Calculated properties

## NaCa<sub>2</sub> (P-3m1)
r2SCAN meta-GGA results
enthalpy of formation: 0.04 eV atom⁻¹